tetragonal TlLi₂CuO₂ (#107)
functional: DFT (PBEsol)
unit-cell volume: 148.3 Å³
number of formula units Z: 2
volume per atom: 12.36 Å³

HfTiIn (P4/nmm)
functional: DFT (PBEsol)
unit-cell volume (Z = 2): 124.5 Å³

orthorhombic Ti₅Pb (#65)
functional: DFT-LDA
unit-cell volume (Z = 2): 204.4 Å³

orthorhombic LiCuAsCl (#59)
functional: DFT (PBEsol)
unit-cell volume: 150.0 Å³
number of atoms in the cell: 8
volume per atom: 18.75 Å³

GdCu8Cd3InGe3Te4Se12 (Pm)
functional: r²SCAN+rVV10
unit-cell volume (32 atoms): 777.0 Å³
volume per atom: 24.28 Å³

Sc3HfPd4 (R-3m)
functional: DFT (r2SCAN)
unit-cell volume (hexagonal axes): 433.4 Å³
number of atoms in the cell: 24

Zr3CuGa3 (C2/m)
functional: DFT (r2SCAN)
unit-cell volume: 505.1 Å³
number of formula units Z: 4

tetragonal Pd₅Co₂Sn (#139)
functional: DFT (PBEsol)
unit-cell volume: 227.6 Å³
number of atoms in the cell: 16

monoclinic Ta₂NiTe₆ (#12)
functional: r²SCAN+rVV10
unit-cell volume (18 atoms): 488.0 Å³
volume per atom: 27.11 Å³

cubic TiBr₄
functional: DFT (r2SCAN)
unit-cell volume: 1512 Å³
number of formula units Z: 8
volume per atom: 37.80 Å³

tetragonal K₂TlTaSe₄ (#121)
functional: hybrid DFT (HSE06)
unit-cell volume: 527.3 Å³
number of atoms in the cell: 16
volume per atom: 32.95 Å³

Li2PbO3 (Cmc21)
functional: MACE-MPA-0 (machine-learned potential)
unit-cell volume (24 atoms): 311.8 Å³